AuSn2 co-doped with Pt (4 of 8 Au sites) and Ga (2 of 16 Sn sites) | r2SCAN | reaction volume change ΔV/V0 (elements → compound) 0.0761 % | enthalpy of formation -0.325 eV/atom | decomposition energy (compound minus competing phases) 0.035 eV/atom